Rb2AgBi (Cmcm) by r2SCAN+rVV10 → minimum silver–bismuth bond distance d_min 2.77 angstrom, minimum rubidium–bismuth bond distance d_min 3.75 angstrom
monoclinic Cr₂V₄Se₉ (C2/c, monoclinic) by r2SCAN meta-GGA → minimum vanadium–selenium bond distance d_min 2.49 angstrom, minimum chromium–selenium bond distance d_min 2.52 angstrom
monoclinic Ba₂LaNbO₆ (C2/m, monoclinic) by r2SCAN meta-GGA → minimum niobium–oxygen bond distance d_min 2.00 angstrom, minimum lanthanum–oxygen bond distance d_min 2.39 angstrom, minimum barium–oxygen bond distance d_min 2.69 angstrom
tetragonal RaAgF₄ (I4/mcm, tetragonal) by r2SCAN meta-GGA → minimum silver–fluorine bond distance d_min 2.09 angstrom, minimum radium–fluorine bond distance d_min 2.74 angstrom
orthorhombic ZnCoPu₂O₈ (Cmmm, orthorhombic) by r2SCAN+U → minimum plutonium–oxygen bond distance d_min 1.89 angstrom, minimum zinc–oxygen bond distance d_min 1.93 angstrom, minimum cobalt–oxygen bond distance d_min 1.94 angstrom
orthorhombic Zr₂TiPd₃ (Imma, orthorhombic) by r2SCAN meta-GGA → minimum titanium–palladium bond distance d_min 2.67 angstrom, minimum zirconium–palladium bond distance d_min 2.87 angstrom
tetragonal Ru₂HfSb (P4/mmm, tetragonal) by r2SCAN meta-GGA → minimum ruthenium–hafnium bond distance d_min 2.79 angstrom, minimum ruthenium–antimony bond distance d_min 2.79 angstrom
monoclinic PdPtTe (C2/m, monoclinic) by r2SCAN+rVV10 → shortest Pd–Pd bond length 2.64 angstrom, minimum platinum–tellurium bond distance d_min 2.65 angstrom
triclinic TlMnF₆ (P1̄, triclinic) by r2SCAN+U → minimum manganese–fluorine bond distance d_min 1.86 angstrom, minimum thallium–fluorine bond distance d_min 2.07 angstrom
orthorhombic potassium manganese fluoride (Imma, orthorhombic) by r2SCAN+U → minimum manganese–fluorine bond distance d_min 2.11 angstrom, minimum potassium–fluorine bond distance d_min 2.70 angstrom
BaSrAg2Bi2 (P-3m1) by r2SCAN+rVV10 → minimum silver–bismuth bond distance d_min 2.84 angstrom, minimum strontium–silver bond distance d_min 3.47 angstrom, minimum barium–bismuth bond distance d_min 3.64 angstrom
rhombohedral Ra₄US₆ (R3̄c, rhombohedral) by r2SCAN+rVV10 → minimum uranium–sulfur bond distance d_min 2.73 angstrom, minimum radium–sulfur bond distance d_min 3.20 angstrom